Simulation summary

crystal & symmetry & theory & result \\
\hline
Hf2CoPd9 & P4/mmm & BEEF-vdW & unit cell volume (12 atoms) 191.5 Å³ \\
W3Fe & R-3m & DFT-r2SCAN & unit cell volume (hexagonal axes, 12 atoms) 179.3 Å³ \\
LuSbTe & I4/mmm & DFT-HSE06 & unit cell volume 326.3 Å³; number of atoms in the cell 12 \\
Nb4CS5 & C2/m & DFT-r2SCAN & unit cell volume 348.0 Å³; number of atoms in the cell 20 \\
Ba3Au2Zn2P4 & P-3m1 & DFT-r2SCAN & unit cell volume (Z = 1) 267.5 Å³ \\
YZr2Al6 & P6/mmm & MS-B86bl & unit cell volume 171.1 Å³; number of atoms in the cell 9; volume per atom 19.01 Å³ \\
Pd12Cu6Te & R-3 & DFT-r2SCAN & unit cell volume (hexagonal axes, 57 atoms) 814.0 Å³ \\
Ca3CuAg2 & Pnma & DFT-r2SCAN & unit cell volume 625.9 Å³; number of atoms in the cell 24; volume per atom 26.08 Å³ \\
TiIn3 & I4/mmm & rev-vdW-DF2 & unit cell volume (Z = 2) 171.5 Å³ \\
Ag4AlVO6 & F222 & SevenNet-l3i5 (machine-learned potential) & unit cell volume (Z = 8) 1204 Å³ \\
InGaN2 & P-3m1 & DFT-r2SCAN & unit cell volume 132.5 Å³; number of atoms in the cell 12 \\
Aurivillius-phase strontium bismuth niobate & Cmc21 & DFT-r2SCAN & unit cell volume 778.4 Å³; number of formula units Z 4 \\
Li7Pt4SnSb3 & R3m & DFT-r2SCAN & unit cell volume (hexagonal axes, Z = 3) 739.4 Å³; volume per atom 16.43 Å³ \\
Ta2W2Nb & C2/m & DFT-PBEsol & unit cell volume 167.0 Å³; number of atoms in the cell 10 \\
aluminum arsenate & P-1 & DFT-r2SCAN & unit cell volume (Z = 3) 158.9 Å³ \\
Zr2PS2 & P-3m1 & rev-vdW-DF2 & unit cell volume 105.3 Å³; number of formula units Z 1; volume per atom 21.07 Å³ \\
AgRhF6 & P-1 & DFT-r2SCAN & unit cell volume 107.6 Å³; number of formula units Z 1; volume per atom 13.45 Å³ \\
La2Cr2Ge2N & C2/m & DFT-r2SCAN & unit cell volume 269.9 Å³; number of atoms in the cell 14 \\
TaPtSi & Pnma & MACE-MPA-0 (machine-learned potential) & unit cell volume (12 atoms) 181.1 Å³; volume per atom 15.09 Å³ \\
Mg2Zn4Se4TeS & Cm & DFT-HSE06 & unit cell volume (Z = 2) 588.0 Å³ \\
LuIn2 & P6/mmm & DFT-HSE06 & unit cell volume 73.64 Å³; number of atoms in the cell 3 \\
CrGeAl2 & I4/mmm & CHGNet 0.3.0 (machine-learned potential) & unit cell volume (8 atoms) 114.9 Å³ \\
CsRbThPbS4 & P2/m & DFT-PBEsol & unit cell volume 241.1 Å³; number of atoms in the cell 8 \\
SrPt3Si2 & P63/mmc & DFT-r2SCAN & unit cell volume 222.8 Å³; number of formula units Z 2; volume per atom 18.57 Å³ \\